DFT results

* EuTa₄N₅ (P6₃/mmc): r²SCAN cell volume V 228.6 Å³, number of atoms in the cell 20
* Pb2SnTiO6 (I4mm): PBEsol+U cell volume V (20 atoms) 260.5 Å³
* fluorite-type platinum dialuminide: r2SCAN+rVV10 cell volume V 204.6 Å³, number of formula units Z 4
* strontium hafnium selenide (Pnma): HSE06+D3 cell volume V (Z = 4) 486.8 Å³